Simulation summary

Within r2SCAN meta-GGA, orthorhombic Al4 As2 O9 (Pbam, orthorhombic) is found to have an electronic permittivity of 3.36, an ionic permittivity of 5.26, a refractive index of 1.83, a birefringence of 0.041, a reflectance below the gap of 0.087 and an electronic polarisability of 17.8 Å³ per formula unit.
Within HSE06+SOC, the aluminum antimonide/Hg0.0625Zn0.8125Cd0.125Te heterojunction on AlSb(110) is found to have a hole barrier from the first layer into the second of 0.336 eV, a calculated first layer's gap of 1.54 eV and a calculated second layer's gap of 1.65 eV.
Within r2SCAN meta-GGA, orthorhombic B5 Be2 O11 Y1 (Pna21, orthorhombic) is found to have an energy above hull of 0.0 meV/atom, a cohesive energy of 6.78 eV/atom and a density of 3.03 g/cm³.
Within HSE06 hybrid DFT, NaCrSe2 (P-3m1) is found to have a largest spin moment on one atom of 3.116 μB. Experiment gives NaCrSe2 (R-3m) an ordered moment of 2.3 μB (for Cr, neutron diffraction).
Within r2SCAN meta-GGA, monoclinic Ag1 Bi2 F1 S3 (P21/m, monoclinic) is found to have a calculated least direct gap of 1.53 eV and a calculated band gap with spin-orbit coupling of 0.82 eV.
tetragonal Al2 Sb1 Zr5 (I4/mcm, tetragonal) was studied in r2SCAN meta-GGA, where its volume equals 21.2 Å³/atom.
monoclinic Ce1 Li2 Np1 Se4 (P2/m, monoclinic) was studied in r2SCAN meta-GGA, where its volume equals 25.1 Å³/atom.
Within DFT (PBEsol), LiSnAs (R-3m) (remark: without LO-TO splitting) is found to have a top optical phonon of 331 cm-1.
amorphous Sn-Zn-O (cation ratio Sn:Zn = 56:44) was studied in r²SCAN+rVV10 (remark: a learned potential made the glass), where its density equals 6.342 g/cm³, its Young's modulus equals 124.456 GPa, its mean coordination of the cations equals 5.255, its mean bond length equals 2.047 Å and its formation energy equals -1.699 eV/atom.
orthorhombic As2 Sc3 Se1(001) (Immm, orthorhombic) (11.5 Å thick film) was studied in DFT (PBEsol), where its surface energy equals 1.65 J/m2.
orthorhombic I2 O1 Te1 (Pmmn, orthorhombic) was studied in rev-vdW-DF2, where its calculated band gap equals 1.26 eV.
the orthorhombic strontium zirconate (010)/monoclinic alumina (100) heterointerface was studied in r²SCAN+rVV10 with HSE06 band edges, where its valence offset (film less substrate) equals -0.133 eV and its conduction offset (film less substrate) equals -1.47 eV.
orthorhombic Al1 Mo2 (Cmcm, orthorhombic) was studied in PET-OMat-S (machine-learned potential), where its lowest optical phonon at the zone centre (negative if imaginary) equals 105.2 cm⁻¹.
Within r²SCAN and r²SCAN+rVV10, 2H-tin disulfide is found to have a highest polar longitudinal frequency of 359 cm-1.
tetragonal Cu3 Hg1 Pd2 (P4/mmm, tetragonal) was studied in WC, where its energy of formation equals -0.13 eV/atom.
Within r2SCAN meta-GGA, hexagonal Au3 Hf3 Rh2 (P-62m, hexagonal) is found to have a field gradient Vzz (Hf) of 16.4 ×10²¹ V/m², a quadrupole coupling size (Hf) of 1340 MHz, a highest NQR line (Hf) of 287 MHz, a field gradient Vzz (Rh) of 11.5 ×10²¹ V/m² and a field gradient's asymmetry (Rh) of 0.00.
boron phosphide (110) covered by barium peroxide (001) was studied in r²SCAN+rVV10, where its work of separation equals 0.379 J/m², its shortest distance across equals 2.72 Å and its interface dipole equals -0.615 eV.
tetragonal Ag1 Ti2 Zr1 (P4/mmm, tetragonal) was studied in r2SCAN meta-GGA, where its elastic constant (C11) equals 159 GPa, its elastic constant (C12) equals 24.1 GPa, its elastic constant (C13) equals 81.9 GPa, its elastic constant (C33) equals 124 GPa, its elastic constant (C44) equals 71.5 GPa and its elastic constant (C66) equals 30.1 GPa.
Within DFT (PBEsol), Ba_Cs in tetragonal Ag1 Br6 Cs2 Cu1 (I4/mmm, tetragonal) (25% Ba-doped) (remark: doubtful: the moment doesn't fit the electron count, so bands are partly filled on this k-mesh) is found to have a net spin moment of the cell of 1.11 μB and a largest spin moment on one atom of 0.178 μB.
trigonal Ba1 Ca1 Cu2 Si2 (P-3m1, trigonal) was studied in r2SCAN meta-GGA, where its unscreened plasma energy of free electrons equals 4.77 eV, its least unscreened plasma energy over polarisations equals 2.33 eV, its lowest plasmon equals 3.00 eV, its width of clear window above plasmon equals 0.00 eV, its plasmonic quality −ε1/ε2 at 633 nm equals 0.57 and its sunlight absorbed by an opaque piece equals 42 %.
Within r2SCAN meta-GGA, tetragonal Fe2 Ni1 Pt1 (I4/mmm, tetragonal) is found to have a magnetisation of 1.64 T and a spin polarisation at Fermi level of -54 %. Measurements on Fe0.5Pt0.25Ni0.25 (alloy, L1_0, P4/mmm) find a saturation magnetisation of 1.659 T (film).
orthorhombic Al1 Ru2 Sc6 (Immm, orthorhombic) was studied in r2SCAN meta-GGA, where its interband ε2 (3 eV) equals 13 and its interband ε2 (5 eV) equals 7.5.
Within r²SCAN+U, tetragonal Cu2 F7 Rb1 Tl2 (I4/mmm, tetragonal) is found to have a sizes of spin moments (with spin-orbit coupling, Cu) of 0.79 μB.
rhombohedral Au1 S2 Y1 (R-3m, rhombohedral) (carriers: holes) was studied in PBEsol, with the gap widened to HSE06's, where its electronic permittivity with the gap widened to HSE06's equals 5.3 and its static permittivity with the gap widened to HSE06's equals 10.3.